Within r²SCAN+U, ZnMnIn2O6 (R3) is found to have a m(Mn) of 2.68 Bohr magnetons.